Computed values

rhombohedral Eu₂AsI [R3̄m, #166] | r²SCAN+rVV10 | net magnetic moment 14.0 μB per formula unit
tetragonal Ga₂CoFe [P4/mmm, #123] | r²SCAN (remark: the magnetic order is undecided) | net magnetic moment 0.00 μB per formula unit
rhombohedral Ni₄CaO₈ [R3̄m, #166] | LDA (remark: other calculations of this phase find no net moment) | net magnetic moment 1.69 μB per formula unit
tetragonal BiScCa [P4/nmm, #129] | r²SCAN+rVV10 | net magnetic moment 0.00 μB per formula unit
tetragonal Ga₂NdSb [P4/mmm, #123] | MS1 (remark: doubtful: the cells may be in different spin or electronic states, so their differences needn't come from the stated change; another spin order may be lower) | net magnetic moment 3.37 μB per formula unit
GaNiFe₂ inverse Heusler alloy | PBEsol | net magnetic moment 4.78 μB per formula unit
monoclinic MnHAsO₄ [P2₁/m, #11] | r²SCAN+U | net magnetic moment 0.00 μB per formula unit
hexagonal Ru₁₂Th₂As₇ [P6̄, #174] | r²SCAN | net magnetic moment 0.00 μB per formula unit
trigonal V₃TaTi₂C₄ [P3̄m1, #164] | HISS (remark: doubtful: the cell isn't fully relaxed; another spin order may be lower) | net magnetic moment 3.05 μB per formula unit
tetragonal LaLiC₄ [P4/mmm, #123] | r²SCAN | net magnetic moment 0.00 μB per formula unit
SrCaMn2Bi4 [P4mm] | PBE (remark: not the ground state) | net magnetic moment 7.76 μB per formula unit
hexagonal Zn₂Co₃Y [P6/mmm, #191] | PBE | net magnetic moment 3.46 μB per formula unit
ZrTe3 [P21/m] | r²SCAN+rVV10 | net magnetic moment 0.00 μB per formula unit
tetragonal Th₅Mn₂Ni₂N₉ [I4/mmm, #139] | r²SCAN+rVV10 | net magnetic moment 0.00 μB per formula unit
hexagonal CuCo [P6̄m2, #187] | PBEsol | net magnetic moment 1.53 μB per formula unit
orthorhombic GaNbO₄ (gallium niobate) [P2₁2₁2, #18] | r²SCAN | net magnetic moment 0.00 μB per formula unit